Calculated properties

compound, symmetry, functional, result, experiment
CsRb2Bi intermetallic, #225, r2SCAN+rVV10, mass per unit volume 4.75 g/cm3; atomisation energy per atom 1.77 eV per atom, -
InRhS2, R3m, PBE, mass per unit volume 5.85 g/cm3; decomposition energy ΔE_d (compound minus competing phases) 152 meV atom⁻¹; atomisation energy per atom 3.92 eV per atom; DOS at the Fermi level 0.37 per eV per atom, -
Mn3SiN4, #121, r²SCAN, mass per unit volume 4.77 g/cm3; atomisation energy per atom 4.90 eV per atom; DOS at the Fermi level 0.248 per eV per atom, -
metaboric acid, #19, r²SCAN, mass per unit volume 2.58 g/cm3; atomisation energy per atom 5.53 eV per atom, "HBO2 (I, cubic, P-43n): density 2.486 g/cm³"
MgSc2S4, Fd-3m, r²SCAN, mass per unit volume 2.66 g/cm3; decomposition energy ΔE_d (compound minus competing phases) -14 meV atom⁻¹; atomisation energy per atom 5.15 eV per atom, -
cesium copper oxide Cs3CuO3, #189, PBE, mass per unit volume 4.60 g/cm3; decomposition energy ΔE_d (compound minus competing phases) 37 meV atom⁻¹; atomisation energy per atom 3.11 eV per atom, -
C15 ScIr2, #227, r²SCAN, mass per unit volume 14.32 g/cm3; atomisation energy per atom 6.90 eV per atom; DOS at the Fermi level 0.61 per eV per atom, -
Y2Ge2Te5, P-3m1, rev-vdW-DF2, mass per unit volume 5.738 g/cm3; average nearest-neighbor distance 2.991 Å; unit-cell edge length a 4.297 Å; c lattice constant 17.39 Å; average of the 6 shortest interatomic distances from the Y site 3.087 Å, -
scandium zirconium silicide Sc5ZrSi4, #83, PBE, mass per unit volume 3.70 g/cm3; decomposition energy ΔE_d (compound minus competing phases) 75 meV atom⁻¹; atomisation energy per atom 5.23 eV per atom; DOS at the Fermi level 1.03 per eV per atom, -
calcium magnesium telluride CaMgTe2, #122, r2SCAN+rVV10, mass per unit volume 3.48 g/cm3; decomposition energy ΔE_d (compound minus competing phases) 180 meV atom⁻¹; atomisation energy per atom 3.56 eV per atom, -
gallium(III) phosphate, #5, r²SCAN, mass per unit volume 2.69 g/cm3; decomposition energy ΔE_d (compound minus competing phases) 28 meV atom⁻¹; atomisation energy per atom 5.22 eV per atom, "GaPO4 (trigonal (quartz form), P3121): density 3.54 g/cm³ (X-ray density)"
cobalt iron technetium oxide CoFe2TcO6, #155, r2SCAN+U, mass per unit volume 5.81 g/cm3; decomposition energy ΔE_d (compound minus competing phases) 32 meV atom⁻¹, -
lithium osmium oxide Li2OsO3, #12, r²SCAN, mass per unit volume 8.14 g/cm3; atomisation energy per atom 4.94 eV per atom; DOS at the Fermi level 0.09 per eV per atom, -
Pb2Bi4Sb2Te11, #160, r²SCAN, mass per unit volume 7.13 g/cm3; decomposition energy ΔE_d (compound minus competing phases) 5 meV atom⁻¹; atomisation energy per atom 2.64 eV per atom, -
osmium beryllium silicide Os2BeSi, #225, r²SCAN, mass per unit volume 14.74 g/cm3; atomisation energy per atom 6.48 eV per atom; DOS at the Fermi level 0.50 per eV per atom, -
barium indium osmium oxide Ba2InOsO6, #225, r²SCAN, mass per unit volume 8.03 g/cm3; decomposition energy ΔE_d (compound minus competing phases) -50 meV atom⁻¹; atomisation energy per atom 5.39 eV per atom, -
TlCuHfSe3, Cmcm, r2SCAN+rVV10, mass per unit volume 8.15 g/cm3; decomposition energy ΔE_d (compound minus competing phases) -16 meV atom⁻¹; atomisation energy per atom 4.54 eV per atom, -
CaPtCd intermetallic, #189, r²SCAN, mass per unit volume 8.73 g/cm3; decomposition energy ΔE_d (compound minus competing phases) -17 meV atom⁻¹; atomisation energy per atom 3.74 eV per atom; DOS at the Fermi level 0.30 per eV per atom, -
vanadium molybdenum oxide V3Mo2O13, #12, r2SCAN+U, mass per unit volume 4.09 g/cm3; decomposition energy ΔE_d (compound minus competing phases) 121 meV atom⁻¹, -
HfTaCN, #123, r²SCAN, mass per unit volume 14.08 g/cm3; atomisation energy per atom 7.92 eV per atom; DOS at the Fermi level 0.31 per eV per atom, -
Li6NI2Br, #225, r²SCAN, mass per unit volume 3.27 g/cm3; decomposition energy ΔE_d (compound minus competing phases) 18 meV atom⁻¹; atomisation energy per atom 2.89 eV per atom, -
bismuth indium oxide BiInO4, #65, r²SCAN, mass per unit volume 8.03 g/cm3; decomposition energy ΔE_d (compound minus competing phases) 23 meV atom⁻¹; atomisation energy per atom 3.97 eV per atom, -
calcium tetrafluoroberyllate, #141, r2SCAN+rVV10, mass per unit volume 2.92 g/cm3; atomisation energy per atom 5.55 eV per atom, -
zirconium iridium boride ZrIrB4, #65, r²SCAN, mass per unit volume 9.34 g/cm3; decomposition energy ΔE_d (compound minus competing phases) 66 meV atom⁻¹; atomisation energy per atom 6.82 eV per atom; DOS at the Fermi level 0.34 per eV per atom, -